Calculated properties

At the r2SCAN+rVV10 level, NaGaTe2 (I4/mcm) shows a cell volume of 453.1 Å³ and a number of atoms in the cell of 16.
At the DFT-PBE level, cubic TiBaO$_{3}$ shows a cell volume of 65.13 Å³, a number of atoms in the cell of 5 and a volume per atom of 13.03 Å³.
According to Stillinger-Weber (force field), Cd2ZnSe3 (P3m1) has a cell volume (12 atoms) of 310.7 Å³.
At the HSEsol level, rhombohedral Bi$_{2}$Sr$_{3}$ (R$\bar{3}$) shows a cell volume (hexagonal axes, 45 atoms) of 1757 Å³.
At the DFT-r2SCAN level, monoclinic In$_{5}$Cu$_{2}$Zr$_{4}$ (P2/m) shows a cell volume of 224.9 Å³ and a number of atoms in the cell of 11.
At the r2SCAN+rVV10 level, monoclinic CTeO$_{5}$ (C2/c) shows a cell volume (Z = 4) of 283.9 Å³ and a volume per atom of 10.14 Å³.
At the DFT-r2SCAN level, orthorhombic PbZnKRb (Amm2) shows a cell volume of 618.1 Å³, a number of atoms in the cell of 16 and a volume per atom of 38.63 Å³.
At the DFT-r2SCAN level, monoclinic Ge$_{2}$OsSi$_{21}$O$_{48}$ (C2) shows a cell volume of 1852 Å³ and a number of atoms in the cell of 144.
According to DFT-r2SCAN, triclinic Fe$_{2}$La$_{2}$SiGe$_{3}$ (P1) has a cell volume (16 atoms) of 302.3 Å³ and a volume per atom of 18.89 Å³.
According to DFT (LDA), tetragonal Zn$_{4}$MgS$_{5}$ (I$\bar{4}$m2) has a cell volume (20 atoms) of 385.9 Å³ and a volume per atom of 19.29 Å³.
At the SevenNet-l3i5 (machine-learned potential) level, cubic FePb$_{2}$I$_{6}$ (Fm$\bar{3}$m) shows a cell volume of 1186 Å³ and a number of atoms in the cell of 36.
According to DFT-r2SCAN, cubic CdBa$_{2}$TeO$_{6}$ (Fm$\bar{3}$m) has a cell volume of 586.8 Å³, a number of atoms in the cell of 40 and a volume per atom of 14.67 Å³.
According to PET-OMat-S+D3(BJ) (machine-learned potential), rhombohedral Hg$_{2}$SeTe (R3m) has a cell volume (hexagonal axes) of 388.1 Å³ and a number of formula units Z of 3.
According to DFT-PBE, orthorhombic Mo$_{2}$SiGe$_{3}$ (Amm2) has a cell volume (12 atoms) of 178.9 Å³.
According to GFN1-xTB (tight binding), ST12 Si has a cell volume of 242.5 Å³ and a number of atoms in the cell of 12.
According to DFT (LDA), tetragonal In$_{4}$KI$_{5}$ (I4/m) has a cell volume (Z = 2) of 767.7 Å³.
At the r2SCAN+rVV10 level, Ca2Bi10O17 (Cm) shows a cell volume (Z = 2) of 1019 Å³.
At the DFT-PBE level, monoclinic Sn$_{4}$PdNa$_{2}$Cs$_{2}$ (C2/c) shows a cell volume of 1398 Å³ and a number of atoms in the cell of 36.
At the MACE-MPA-0 (machine-learned potential) level, tetragonal WTiN$_{2}$ (P4/mmm) shows a cell volume (4 atoms) of 39.24 Å³ and a volume per atom of 9.811 Å³.
According to SevenNet-l3i5+D3(BJ) (machine-learned potential), trigonal GaIn$_{4}$BN$_{6}$ (P3) has a cell volume of 156.2 Å³ and a number of atoms in the cell of 12.
According to DFT-PBE, WO3 (Pm-3m) has a cell volume (4 atoms) of 55.80 Å³ and a volume per atom of 13.95 Å³.
At the DFT-PBE level, orthorhombic Ti$_{3}$NbGe$_{4}$ (Pmmm) shows a cell volume (Z = 1) of 132.5 Å³.
At the PET-OMAD-S (machine-learned potential) level, cubic RbCs$_{3}$H$_{4}$ (Pm$\bar{3}$m) shows a cell volume of 235.5 Å³ and a number of atoms in the cell of 8.
According to r2SCAN+rVV10, rhombohedral Pd$_{2}$K$_{2}$Sb (R$\bar{3}$m) has a cell volume (hexagonal axes) of 551.9 Å³ and a number of formula units Z of 3.
At the r2SCAN+U level, NaLi2NpCl6 (R3) shows a cell volume (hexagonal axes, 30 atoms) of 714.6 Å³ and a volume per atom of 23.82 Å³.
At the DFT-r2SCAN level, rhombohedral Sr$_{2}$STe (R$\bar{3}$m) shows a cell volume (hexagonal axes) of 388.8 Å³, a number of formula units Z of 3 and a volume per atom of 32.40 Å³.
At the DFT-PBEsol level, orthorhombic Zn$_{3}$CuO$_{4}$ (Imm2) shows a cell volume of 179.5 Å³ and a number of atoms in the cell of 16.
According to vdW-DF2, monoclinic V$_{2}$NaO$_{4}$ (C2/c) has a cell volume (Z = 4) of 346.6 Å³.
At the DFT-r2SCAN level, orthorhombic Ga$_{2}$CuMg (Cmcm) shows a cell volume of 254.6 Å³, a number of atoms in the cell of 16 and a volume per atom of 15.91 Å³.
According to DFT-PBE, monoclinic Bi$_{2}$Pd$_{3}$S$_{2}$ (C2/m) has a cell volume of 610.6 Å³ and a number of formula units Z of 4.
According to PET-OMAD-S (machine-learned potential), B1 GaN has a cell volume (Z = 4) of 75.28 Å³ and a volume per atom of 9.410 Å³.
At the TM level, tetragonal TaNaCs$_{2}$Te$_{4}$ (I$\bar{4}$2m) shows a cell volume (Z = 2) of 636.0 Å³.